First-principles data

We ran r²SCAN on Li2ZnB2 (R-3m) and found that its magnetic moment is 0.00 μB/formula unit.

When Ba2ScAs2 (Ibam) is calculated with r²SCAN, the magnetic moment is 0.00 μB/formula unit.